First-principles data

formula & symmetry & functional & result \\
\hline
LaAg & Pm3̄m & rSCAN & conventional cell volume (2 atoms) 55.56 Å³; volume per atom 27.78 Å³ \\
PtGeSb₂TeSe₄ & Cm & PET-OMat-S (machine-learned potential) & conventional cell volume (18 atoms) 479.8 Å³ \\
CaFeO₃ (calcium ferrate(IV)) & Imma & r2SCAN+U & conventional cell volume 214.4 Å³; number of formula units Z 4 \\
ZrN (zirconium mononitride) & P6₃/mmc & PET-OMat-S (machine-learned potential) & conventional cell volume 50.55 Å³; number of formula units Z 2 \\